We ran HSE on orthorhombic CsK2InP2 (Ibam) and found that its computed band gap Eg is 1.40 eV.

We ran r²SCAN on tetragonal ordered LaNi2Sb0.5As1.5 (P-4m2) and found that its bandgap calculated with spin–orbit coupling (SOC) is 0.00 eV.